Crystal & Symmetry & Theory & Spin polarisation of the current, negative for the minority spin [%] & Lowest plasma frequency of any direction [eV] & Highest plasma frequency of any direction [eV] & Resistivity times mean free path [10⁻¹⁶ Ω m²] & Resistivity times mean free path, along the best axis [10⁻¹⁶ Ω m²] & Resistivity times mean free path, along the worst axis [10⁻¹⁶ Ω m²] \\
\hline
Sr2Au3Sb & Imm2, orthorhombic & r2SCAN & 0.00 & 0.86 & 4.80 & 30.9 & 18.7 & 585.9 \\